Calculated properties

Na2YBiTe2Se2 (P2/m, No. 10)
functional: r²SCAN+D3(BJ)-ATM
unit cell volume: 232.3 Å³
number of formula units Z: 1
volume per atom: 29.04 Å³

LaZnPO (R-3m, No. 166)
functional: HSE
unit cell volume (hexagonal axes, 24 atoms): 444.0 Å³
volume per atom: 18.50 Å³

MoPt2 (C2/m, No. 12)
functional: r²SCAN
unit cell volume (6 atoms): 90.90 Å³

CSe2 (Pa-3, No. 205)
functional: r²SCAN+rVV10
unit cell volume (Z = 4): 352.2 Å³

ZrTe2S (P21/m, No. 11)
functional: SCAN+rVV10
unit cell volume (Z = 2): 206.8 Å³
volume per atom: 25.85 Å³

TaNbB2 (Amm2, No. 38)
functional: r²SCAN
unit cell volume: 90.56 Å³
number of formula units Z: 2

Sr2MgSnO6 (Fm-3m, No. 225)
functional: r²SCAN
unit cell volume (Z = 4): 526.8 Å³
volume per atom: 13.17 Å³

W2IrCu (Cmmm, No. 65)
functional: PET-MAD-S 1.6 (machine-learned potential)
unit cell volume: 115.0 Å³
number of atoms in the cell: 8
volume per atom: 14.38 Å³

A15 Nb3Al (Pm-3n)
functional: r²SCAN
unit cell volume: 139.0 Å³
number of atoms in the cell: 8
volume per atom: 17.37 Å³

CoZn (Pm-3m, No. 221)
functional: LAK
unit cell volume (2 atoms): 25.27 Å³

InGaN2 (P3m1)
functional: RPBE
unit cell volume: 57.39 Å³
number of formula units Z: 1
volume per atom: 14.35 Å³

Ti2MoNi (P4/mmm)
functional: EAM (force field)
unit cell volume: 62.00 Å³
number of atoms in the cell: 4

epsilon-InSe (P-6m2)
functional: PET-MAD-S 1.6+D3(BJ) (machine-learned potential)
unit cell volume (Z = 4): 234.0 Å³
volume per atom: 29.25 Å³

Y2HfZn3 (C2/m, No. 12)
functional: HSE
unit cell volume: 254.3 Å³
number of formula units Z: 2

AgCu9 (C2/m, No. 12)
functional: PET-MAD-S 1.6 (machine-learned potential)
unit cell volume: 241.7 Å³
number of formula units Z: 2

Ba7Ga6C36 (P-62m)
functional: r²SCAN+rVV10
unit cell volume (49 atoms): 740.4 Å³
volume per atom: 15.11 Å³

BaY2O3 (C2/m, No. 12)
functional: GGA-PBEsol
unit cell volume: 184.4 Å³
number of formula units Z: 2

B3AlP4 (P3m1)
functional: LDA
unit cell volume (8 atoms): 105.3 Å³

Cu2MgSnTe4 (I-4)
functional: r²SCAN+rVV10
unit cell volume: 471.7 Å³
number of atoms in the cell: 16

Sc2ZrO (P63/mmc)
functional: r²SCAN+D3(BJ)
unit cell volume: 136.8 Å³
number of atoms in the cell: 8

BaCu (R-3m, No. 166)
functional: r²SCAN
unit cell volume (hexagonal axes, Z = 6): 430.1 Å³

Mg2SO (Cmmm, No. 65)
functional: GGA-PBEsol
unit cell volume (16 atoms): 277.4 Å³

Ce2WMoN6 (P21/c, No. 14)
functional: r²SCAN
unit cell volume: 242.2 Å³
number of atoms in the cell: 20
volume per atom: 12.11 Å³

Rb2SeCl4IBr (I4mm)
functional: r²SCAN
unit cell volume (18 atoms): 575.7 Å³